Computed values

CoY6Se5 (space group C2/m) was studied in r2SCAN meta-GGA, where its stiffness coefficient c11 equals 125 GPa, its stiffness coefficient c12 equals 35.4 GPa, its stiffness coefficient c13 equals 43.9 GPa, its stiffness coefficient c22 equals 118 GPa, its stiffness coefficient c23 equals 40.9 GPa and its stiffness coefficient c33 equals 117 GPa. Within r²SCAN+rVV10, Bi2Te (space group I41/amd) is found to have a stiffness coefficient c11 of 61.5 GPa, a stiffness coefficient c12 of 33.2 GPa, a stiffness coefficient c13 of 42.6 GPa, a stiffness coefficient c33 of 105 GPa, a stiffness coefficient c44 of 25.9 GPa and a stiffness coefficient c66 of 23.0 GPa. VTiLaO6 (space group P3) was studied in r2SCAN meta-GGA, where its stiffness coefficient c15 equals -28.3 GPa. Within r2SCAN meta-GGA, Cu2BaSe2 (space group Fddd) is found to have a stiffness coefficient c11 of 71.1 GPa, a stiffness coefficient c12 of 64.5 GPa, a stiffness coefficient c13 of 33.2 GPa, a stiffness coefficient c22 of 86.9 GPa, a stiffness coefficient c23 of 41.0 GPa and a stiffness coefficient c33 of 121 GPa. sulvanite-type Cu3TaSe4 (space group P-43m) was studied in r2SCAN meta-GGA, where its stiffness coefficient c11 equals 80.1 GPa, its stiffness coefficient c12 equals 16.5 GPa and its stiffness coefficient c44 equals 20.4 GPa. HgAg2SiSe2S2 (space group Fmm2) was studied in r2SCAN meta-GGA, where its stiffness coefficient c44 equals 14.7 GPa, its stiffness coefficient c55 equals 21.4 GPa and its stiffness coefficient c66 equals 9.8 GPa. Within r2SCAN meta-GGA, zinc oxide (space group P63mc) is found to have a stiffness coefficient c11 of 210 GPa, a stiffness coefficient c12 of 133 GPa, a stiffness coefficient c13 of 108 GPa, a stiffness coefficient c33 of 234 GPa and a stiffness coefficient c44 of 36.1 GPa. Sn3Ni4Sb (space group Pmm2) was studied in r2SCAN meta-GGA, where its stiffness coefficient c44 equals 85.3 GPa, its stiffness coefficient c55 equals 40.3 GPa and its stiffness coefficient c66 equals 84.7 GPa. Within r2SCAN meta-GGA, ZnCoFeNb (space group F-43m) is found to have a stiffness coefficient c11 of 231 GPa, a stiffness coefficient c12 of 120 GPa and a stiffness coefficient c44 of 111 GPa. Al3FeTi3Ge2 (space group P-62m) was studied in r2SCAN meta-GGA, where its stiffness coefficient c11 equals 216 GPa, its stiffness coefficient c12 equals 90.0 GPa, its stiffness coefficient c13 equals 76.3 GPa, its stiffness coefficient c33 equals 208 GPa and its stiffness coefficient c44 equals 97.9 GPa. SrMn2P4O14 (space group P-1) was studied in r²SCAN+U, where its stiffness coefficient c44 equals 40.1 GPa, its stiffness coefficient c55 equals 55.6 GPa, its stiffness coefficient c66 equals 30.7 GPa, its stiffness coefficient c14 equals -5.8 GPa, its stiffness coefficient c15 equals -22.4 GPa and its stiffness coefficient c16 equals 6.5 GPa. RhSrSb2 (space group Cmcm) was studied in r²SCAN+rVV10, where its stiffness coefficient c44 equals 26.5 GPa, its stiffness coefficient c55 equals 21.8 GPa and its stiffness coefficient c66 equals 21.9 GPa. Cu2CoLa2 (space group C2/m) was studied in r2SCAN meta-GGA, where its stiffness coefficient c46 equals -4.8 GPa. Within r²SCAN+U, W4VO12 (space group Fmmm) is found to have a stiffness coefficient c11 of 550 GPa, a stiffness coefficient c12 of 0.2 GPa, a stiffness coefficient c13 of -3.8 GPa, a stiffness coefficient c22 of 314 GPa, a stiffness coefficient c23 of 175 GPa and a stiffness coefficient c33 of 330 GPa. Within r²SCAN+rVV10, PdSrSb2 (space group Cmcm) is found to have a stiffness coefficient c11 of 76.1 GPa, a stiffness coefficient c12 of 53.9 GPa, a stiffness coefficient c13 of 41.2 GPa, a stiffness coefficient c22 of 108 GPa, a stiffness coefficient c23 of 60.1 GPa and a stiffness coefficient c33 of 109 GPa. Within r2SCAN meta-GGA, CsN3S2O4 (space group P21/c) is found to have a stiffness coefficient c44 of 7.7 GPa, a stiffness coefficient c55 of 6.0 GPa, a stiffness coefficient c66 of 7.3 GPa, a stiffness coefficient c15 of 0.8 GPa, a stiffness coefficient c25 of -0.8 GPa and a stiffness coefficient c35 of 0.6 GPa. ZnPd6La2 (space group P-3m1) was studied in r2SCAN meta-GGA, where its stiffness coefficient c11 equals 183 GPa, its stiffness coefficient c12 equals 83.5 GPa, its stiffness coefficient c13 equals 89.3 GPa, its stiffness coefficient c33 equals 145 GPa, its stiffness coefficient c44 equals 24.9 GPa and its stiffness coefficient c14 equals 11.2 GPa. Within r²SCAN+U, Au2CoF8 (space group P21/c) is found to have a stiffness coefficient c11 of 61.7 GPa, a stiffness coefficient c12 of 14.8 GPa, a stiffness coefficient c13 of 24.1 GPa, a stiffness coefficient c22 of 34.4 GPa, a stiffness coefficient c23 of 15.4 GPa and a stiffness coefficient c33 of 48.2 GPa. o-Cu5CsS3 was studied in r2SCAN meta-GGA, where its stiffness coefficient c44 equals 10.6 GPa, its stiffness coefficient c55 equals 9.5 GPa and its stiffness coefficient c66 equals 21.9 GPa. Within r2SCAN meta-GGA, Ag4LaBa3 (space group Pm) is found to have a stiffness coefficient c11 of 33.1 GPa, a stiffness coefficient c12 of 27.9 GPa, a stiffness coefficient c13 of 16.9 GPa, a stiffness coefficient c22 of 43.1 GPa, a stiffness coefficient c23 of 27.0 GPa and a stiffness coefficient c33 of 39.9 GPa. Within r2SCAN meta-GGA, Sr2PtAuIn4 (space group Amm2) is found to have a stiffness coefficient c44 of 25.3 GPa, a stiffness coefficient c55 of 25.8 GPa and a stiffness coefficient c66 of 51.8 GPa. PtNi2Si4 (space group R-3m) was studied in r2SCAN meta-GGA, where its stiffness coefficient c11 equals 266 GPa, its stiffness coefficient c12 equals 174 GPa, its stiffness coefficient c13 equals 88.1 GPa, its stiffness coefficient c33 equals 395 GPa, its stiffness coefficient c44 equals 85.9 GPa and its stiffness coefficient c14 equals 11.4 GPa. monoclinic RbTaO3 (space group C2/m) was studied in r2SCAN meta-GGA, where its stiffness coefficient c46 equals 8.4 GPa. Within r2SCAN meta-GGA, Ni5EuAs3 (space group Cmcm) is found to have a stiffness coefficient c11 of 216 GPa, a stiffness coefficient c12 of 75.1 GPa, a stiffness coefficient c13 of 106 GPa, a stiffness coefficient c22 of 257 GPa, a stiffness coefficient c23 of 100 GPa and a stiffness coefficient c33 of 208 GPa. Within r2SCAN meta-GGA, Sc5Si2Te (space group I4/mcm) is found to have a stiffness coefficient c11 of 165 GPa, a stiffness coefficient c12 of 27.1 GPa, a stiffness coefficient c13 of 60.8 GPa, a stiffness coefficient c33 of 118 GPa, a stiffness coefficient c44 of 53.2 GPa and a stiffness coefficient c66 of 46.9 GPa. GaAuV6 (space group Pm-3) was studied in r2SCAN meta-GGA, where its stiffness coefficient c11 equals 284 GPa, its stiffness coefficient c12 equals 79.3 GPa and its stiffness coefficient c44 equals 67.0 GPa. Sn2CuLi2 (space group I41/amd) was studied in r2SCAN meta-GGA, where its stiffness coefficient c11 equals 104 GPa, its stiffness coefficient c12 equals 19.8 GPa, its stiffness coefficient c13 equals 39.4 GPa, its stiffness coefficient c33 equals 80.5 GPa, its stiffness coefficient c44 equals 40.8 GPa and its stiffness coefficient c66 equals 23.3 GPa. Within r2SCAN meta-GGA, TaCuS2 (space group P63mc) is found to have a stiffness coefficient c11 of 215 GPa, a stiffness coefficient c12 of 72.3 GPa, a stiffness coefficient c13 of 94.8 GPa, a stiffness coefficient c33 of 284 GPa and a stiffness coefficient c44 of 57.2 GPa. Rh2La2Ca3 (space group C2/m) was studied in r2SCAN meta-GGA, where its stiffness coefficient c11 equals 48.9 GPa, its stiffness coefficient c12 equals 23.0 GPa, its stiffness coefficient c13 equals 14.2 GPa, its stiffness coefficient c22 equals 75.0 GPa, its stiffness coefficient c23 equals 24.6 GPa and its stiffness coefficient c33 equals 50.8 GPa. gadolinium chloride (space group P63/m) was studied in r2SCAN meta-GGA, where its stiffness coefficient c11 equals 52.0 GPa, its stiffness coefficient c12 equals 18.5 GPa, its stiffness coefficient c13 equals 40.5 GPa, its stiffness coefficient c33 equals 80.6 GPa and its stiffness coefficient c44 equals 33.6 GPa. C6H2N2S2 (space group P-1) was studied in r²SCAN+rVV10, where its stiffness coefficient c24 equals -3.1 GPa, its stiffness coefficient c25 equals 1.9 GPa, its stiffness coefficient c26 equals 5.8 GPa, its stiffness coefficient c34 equals -0.8 GPa, its stiffness coefficient c35 equals 3.4 GPa and its stiffness coefficient c36 equals -2.5 GPa. K3GaTe3 (space group P21/c) was studied in r²SCAN+rVV10, where its stiffness coefficient c46 equals -3.9 GPa.